Calculated properties

C10H10Cl2N2O2 in P2_1 | hybrid DFT (HSE06) | calculated energy gap 3.13 eV
Mg3Sb2 in I-42d | hybrid DFT (HSE06) | calculated energy gap 1.71 eV [experiment: Mg3Sb2 (α, P-3m1): band gap 0.82 eV (298 K)]
MgTi4N2S in P-6m2 | hybrid DFT (HSE06) | calculated energy gap 0.00 eV
Pd2InSb in P-6m2 | hybrid DFT (HSE06) | calculated energy gap 0.00 eV
RbTmSnCl6 in P312 | r2SCAN+rVV10 (remark: 4f levels left out) | calculated energy gap 4.16 eV
SmPt2Ge2 in P4/nmm | DFT (r2SCAN) (remark: 4f levels left out) | calculated energy gap 0.00 eV
beta-BaHfP2O8 | r2SCAN+rVV10 | calculated energy gap 5.05 eV
C4H10BaN8O6 in P-1 | hybrid DFT (HSE06) | calculated energy gap 3.14 eV
Sr3Ca3SnS8 in R-3m | hybrid DFT (HSE06) | calculated energy gap 2.11 eV
EuAu2Cl8 in I422 | hybrid DFT (HSE06) | calculated energy gap 0.34 eV
CdSiAsP in I2_12_12_1 | hybrid DFT (HSE06) | calculated energy gap 1.86 eV
La6Zn2Al in Immm | DFT (r2SCAN) | calculated energy gap 0.00 eV
HgZnSe2 in Pmn2_1 | hybrid DFT (HSE06) | calculated energy gap 0.85 eV
sulvanite-type Cu3TaTe4 | an optimally tuned hybrid with spin-orbit coupling | calculated energy gap 1.73 eV
H4PbNCl3 in R3 | GW (G0W0@PBE) | calculated energy gap 4.33 eV
La2Te4O11 in C2/c | hybrid DFT (HSE06) | calculated energy gap 4.70 eV
C14H20O2S in P1 | hybrid DFT (HSE06) | calculated energy gap 4.45 eV
PtS2 in P2/m | vdW-DF-cx | calculated energy gap 0.17 eV [experiment: PtS2 (P-3m1): band gap 0.95 eV]
Cd6PdO8 in Fm-3m | hybrid DFT (HSE06) | calculated energy gap 1.52 eV
KLi2As in Pmmn | GW (G0W0@r2SCAN) | calculated energy gap 1.91 eV
BaPtBiO6 in P312, +1% uniaxial strain along [11-20], other dimensions held | DFT (PBEsol) | calculated energy gap 0.00 eV
Cd(NO3)2·4H2O in Fdd2 | hybrid DFT (HSE06) | calculated energy gap 5.69 eV
TiVMoPt in F-43m | DFT (r2SCAN) | calculated energy gap 0.00 eV
MgTiRhIn in F-43m, on the lattice of MgTiRhAl | evGW0@r2SCAN | calculated energy gap 1.11 eV